{"compound": "FeSi64", "space_group": "#215", "method": "r²SCAN", "E_hull [meV atom⁻¹]": 37, "energy of cohesion [eV/atom]": 4.64, "theoretical density [g/cm3]": 2.38}
{"compound": "MgZnTeSe", "space_group": "#160", "system": "fluorine replacing selenium, under the most favorable growth conditions for the defect", "method": "r2SCAN+rVV10 with HSE06 band edges", "remark": "further charges may be stable", "defect formation energy at the valence band maximum (q = +1) [eV]": 0.63, "defect formation energy at the valence band maximum (q = -1) [eV]": 3.73}
{"compound": "MgCoO2", "space_group": "#11", "method": "r2SCAN+U", "mean Mg on-site force constant [N/m]": 179, "mean Co on-site force constant [N/m]": 180, "mean O on-site force constant [N/m]": 175}
{"compound": "Ga2AlP3", "space_group": "#36", "method": "GGA-PBEsol", "calculated direct band gap [eV]": 1.619}